DFT results

DFT-PBEsol predicts that Rh2GeSb (space group Pmc21) has a volume of the conventional unit cell of 133.7 Å³ and a number of formula units Z of 2.
DFT-r2SCAN predicts that Ca2 I1 N1 (space group #194) has a volume of the conventional unit cell (Z = 2) of 181.9 Å³ and a volume per atom of 22.74 Å³.
DFT-r2SCAN predicts that Ba1 Cd1 O4 Si1 (space group #40) has a volume of the conventional unit cell (Z = 4) of 439.3 Å³ and a volume per atom of 15.69 Å³.
DFT-r2SCAN predicts that HfTaN3 (space group Pnma) has a volume of the conventional unit cell (20 atoms) of 228.0 Å³.
PET-OMAD-S+D3(BJ) (machine-learned potential) gives Na3 O4 V1 (space group #121) a volume of the conventional unit cell (Z = 2) of 230.0 Å³.
DFT-r2SCAN gives Bi2 Cl1 O4 Tb1 (space group #123) a volume of the conventional unit cell of 134.5 Å³ and a number of atoms in the cell of 8.
r2SCAN+D3(BJ)-ATM gives Al1 Mg1 Y4 Zn2 (space group #166) a volume of the conventional unit cell (hexagonal axes) of 570.7 Å³, a number of formula units Z of 3 and a volume per atom of 23.78 Å³.
DFT-r2SCAN predicts that Pd5 Sb1 Zr1 (space group #123) has a volume of the conventional unit cell of 122.4 Å³ and a number of formula units Z of 1.
DFT-r2SCAN gives Cd2 Os2 Ti3 (space group #139) a volume of the conventional unit cell (14 atoms) of 234.8 Å³ and a volume per atom of 16.77 Å³.
DFT-r2SCAN predicts that Cs2 Si1 Te3 (space group #12) has a volume of the conventional unit cell of 1107 Å³, a number of formula units Z of 4 and a volume per atom of 46.12 Å³.
DFT-HSE06 gives Cu1 Mo2 Ni2 Pt6 W1 (space group #65) a volume of the conventional unit cell of 337.1 Å³, a number of formula units Z of 2 and a volume per atom of 14.05 Å³.
r2SCANh predicts that rock-salt KI has a volume of the conventional unit cell of 356.8 Å³ and a number of formula units Z of 4.